DFT results

compound  symmetry  system  functional  remark  result  experiment
SnSiTe3  P-31m, No. 162  -  r2SCAN+rVV10  -  layer thickness between outermost nuclei 3.94 Å; layer strain when freed -0.2 %; layer spacing in the crystal 7.21 Å; shortest contact between layers 4.02 Å  -
MgSe  P42/mnm  -  r2SCAN+rVV10  -  electron density of states mass 0.23 m_e; effective density of conduction states at 300 K 2.7e+18 per cm³; distance to the next conduction band 1.18 eV; hole mass 1.4 m_e; hole density of states mass 2.1 m_e; effective density of valence states at 300 K 7.8e+19 per cm³  -
Cs8AmO6  R-3, No. 148  -  r2SCAN+rVV10  -  distance to the next valence band of its spin 0.32 eV  -
Cr4FeAl5  P4/mmm  -  PBEsol  -  density of states within about 0.2 eV of the Fermi level 0.724 states/eV per atom; spin polarisation near the Fermi level -33.37 %; largest spin moment on one atom 2.465 μB  -
Zr3Au3Cu2  P-62m, No. 189  -  PBEsol  -  volume 17.5 Å³ per atom  -
Sr2CrNbO6  Fm-3m, No. 225  -  r2SCAN+U and HSE06  has imaginary modes  electronic permittivity 4.70; refractive index 2.17; birefringence 0.000; reflectance below the gap 0.136; electronic polarisability 16.2 Å³ per formula unit; highest polar longitudinal frequency 800 cm-1  -
Ta2FeCo  Amm2, No. 38  -  r2SCAN  -  plasma frequency 4.09 eV; rms Fermi velocity 3.65 ×10⁵ m/s; resistivity times mean free path 11.9 ×10⁻¹⁶ Ω m²; lowest plasma frequency 2.89 eV; highest plasma frequency 4.97 eV; resistivity times mean free path along best axis 8.08 ×10⁻¹⁶ Ω m²  -
MgY2GeN4  I-42m  -  PBEsol  -  elastic Debye temperature 351.4 K  -
Sr2ScNbO6  C2/m, No. 12  -  r2SCAN shifted to the HSE06 gap  -  refractive index at long wavelengths 2.06; electronic permittivity 4.24; refractive index at 589 nm 2.11; birefringence at long wavelengths 0.016; birefringence at 589 nm 0.016; Abbe number 29  -
La2ScMg  P4/mmm, No. 123  -  r2SCAN  -  field gradient Vzz (La) -7.53 ×10²¹ V/m²; field gradient's asymmetry (La) 0.41; quadrupole coupling size (La) 37.5 MHz; highest NQR line (La) 7.90 MHz; field gradient Vzz (Sc) -1.83 ×10²¹ V/m²; field gradient's asymmetry (Sc) 0.00  -
CaMgZnSi2  I-4m2  on the lattice of CaAgZnSi2  HSE06  -  density of states within about 0.2 eV of the Fermi level 0.166 states/eV per atom; shear modulus (Hill average) 46.34 GPa; Young's modulus (Hill average) 116.5 GPa; elastic constant C11 142.2 GPa; elastic constant C12 42.31 GPa; elastic constant C13 46.41 GPa  -
Ti2VO6  Pnnm, No. 58  -  HSE06  -  electronic permittivity 5.67; refractive index 2.38; birefringence 0.268; reflectance below the gap 0.167; electronic polarisability 14.2 Å³ per formula unit  -
TiNb3Ir4  P4/mmm, No. 123  -  r2SCAN  -  resistivity times mean free path along worst axis 14.6 ×10⁻¹⁶ Ω m²  -
Ba3Ga2N4  Pnna, No. 52  -  r2SCAN  -  electronic permittivity 6.36; ionic permittivity 21.6; refractive index 2.52; birefringence 0.114; reflectance below the gap 0.187; electronic polarisability 25.1 Å³ per formula unit  -
FePtNiCu  I-4m2  -  MACE-MPA-0 (machine-learned potential)  -  bulk modulus 197 GPa  -
RbZnNpTe3  Cmcm, No. 63  -  r2SCAN+rVV10  -  hole mass (along a) 0.21 m_e; hole mass (along b) 3.6 m_e; hole mass (along c) 12 m_e  -
1T-zirconium disulfide  P-3m1, No. 164  -  r2SCAN+rVV10  -  energy of formation -1.80 eV per atom  formation enthalpy = -577.4 kJ/mol (hexagonal, 298 K)
Sr3ScP3  Pnma, No. 62  -  r2SCAN and r2SCAN+rVV10  -  highest polar longitudinal frequency 365 cm-1  -
CaNi2TeO6  R3, No. 146  for T = 300 K  r2SCAN+U  -  lattice thermal conductivity (a) 7.7 W/(m K); lattice thermal conductivity (b) 7.7 W/(m K); lattice thermal conductivity (c) 7.0 W/(m K)  -
LaNiRhGaP  P4/nmm, No. 129  -  r2SCAN  -  states at the Fermi level per eV per atom of its element (La 5d) 0.74; states at the Fermi level per eV per atom of its element (La 4f) 0.12; states at the Fermi level per eV per atom of its element (Ni 3d) 1.04; states at the Fermi level per eV per atom of its element (Rh 4d) 0.61; states at the Fermi level per eV per atom of its element (Ga 4s) 0.074; states at the Fermi level per eV per atom of its element (Ga 4p) 0.55  -
ordered HfSTe0.25Se0.75  -  freestanding sheet  PBEsol  -  mean electron mass 0.52 electron masses  -
Bi14MoO24  P1  interstitial N  r2SCAN, against HSE06's band edges  -  defect's donor level, below the conduction-band bottom 1.93 eV; defect's acceptor level, above the valence-band top 1.87 eV; defect's deepest level, from the nearer band edge 1.87 eV  -
ordered Mg0.8Hg0.2O  C2/m, No. 12  -  GW (G0W0 from r2SCAN)  -  theoretical band gap 3.57 eV  -
olivine-type NaTbGeO4  -  for T = 300 K  r2SCAN  -  frequency below which heat is carried in 100 nm grains (50%) 67 cm-1; frequency below which heat is carried in 100 nm grains (90%) 176 cm-1  -
CdIn4Sb4Se  R3m, No. 160  -  r2SCAN+rVV10  -  mean phonon frequency 118 cm-1; Debye temperature of the mean phonon frequency 226 K; zero point energy 21.9 meV/atom; isochoric specific heat at 298 K 0.212 J/(g K)  -
amorphous Hf22.9La17.2O36.5N23.4  -  -  r2SCAN+rVV10  a learned potential made the glass  harmonic heat capacity (500 K) 0.308 J/(g K); harmonic heat capacity (600 K) 0.317 J/(g K)  -
C18H17Cl2NO5  P1, No. 1  -  r2SCAN+rVV10  -  energy above hull 326 meV/atom; cohesive energy 4.86 eV/atom; density 1.53 g/cm³  -
Cu6AuSi  P-6m2, No. 187  -  r2SCAN  -  colour CIELAB (L*) 86; colour CIELAB (a*) 1; colour CIELAB (b*) 9; colour CIELAB (C*) 9  -
MnPdNiGa  I-4m2  -  PBEsol  -  orbital moment of the most magnetic element 0.025 μB  -
cubic Y2O3  Ia-3  vacancy of O next to interstitial H  HSE06  -  binding energy (positive if they attract) (v_O(+2) + H_i(+1) → v_O–H_i(+3)) -0.49 eV; binding energy (positive if they attract) (v_O(0) + H_i(-1) → v_O–H_i(-1)) 0.07 eV; binding energy (positive if they attract) (v_O(-1) + H_i(-1) → v_O–H_i(-2)) -0.12 eV  -
C14H18MgO6  P2_1/c, No. 14  -  r2SCAN+rVV10  -  electron mass within layers 5.6 m_e; electron density of states mass 9.7 m_e; effective density of conduction states at 300 K 7.5e+20 per cm³; distance to the next conduction band 0.00 eV; hole mass 4.3 m_e; hole mass within layers 2.9 m_e  -
CaAgAu2Al2  P-3m1, No. 164  -  r2SCAN  -  volume 19.7 Å³ per atom  -